Simulation summary

[HSE06] magnesium gallium selenide (MgGa2Se4) (R3m): unit-cell volume (hexagonal axes) = 955.2 Å³, number of atoms in the cell = 42
[r2SCAN] ErPt (Pnma): volume of the unit cell = 169.4 Å³, number of formula units Z = 4
[r2SCAN] Pb2SiGe3 (Cm): unit-cell volume = 333.6 Å³, number of formula units Z = 2
[LDA] Y2Fe2Ga (P2/m): unit-cell volume = 90.13 Å³, number of atoms in the cell = 5, volume per atom = 18.03 Å³
[HISS] FeAsTe (P21/c): cell volume V (12 atoms) = 211.8 Å³
[PBE] TiMo4 (Fmmm): unit cell volume = 317.2 Å³, number of atoms in the cell = 20
[r2SCAN] PtNi2Ge (I-4m2): unit cell volume = 100.1 Å³, number of formula units Z = 2, volume per atom = 12.51 Å³
[r2SCAN] Ga2Te3 (Imm2): unit cell volume (Z = 2) = 322.3 Å³
[r2SCAN+rVV10] Ba2In2Sb3 (C2/m): volume of the unit cell = 994.8 Å³, number of formula units Z = 4, volume per atom = 35.53 Å³
[PBEsol] FePt3B2 (Fmm2): unit cell volume = 274.1 Å³, number of formula units Z = 4
[SevenNet-0 (machine-learned potential)] Na2PO8I (P3): conventional cell volume (Z = 1) = 341.0 Å³, volume per atom = 28.42 Å³
[r2SCAN] La3Ni7Ga4 (C2/m): volume of the unit cell (28 atoms) = 467.0 Å³
[r2SCAN+D3(BJ)+SOC] HfTi4W5 (P4/mmm): unit cell volume = 161.1 Å³, number of formula units Z = 1
[LDA] SbTe (P-3m1): unit cell volume (Z = 6) = 371.8 Å³, volume per atom = 30.98 Å³
[HSE06] Au2Si (Cmc2_1): conventional cell volume (12 atoms) = 221.0 Å³
[r2SCAN] Mn6Pt9Cu2Ga2 (P4mm): cell volume V = 282.0 Å³, number of atoms in the cell = 19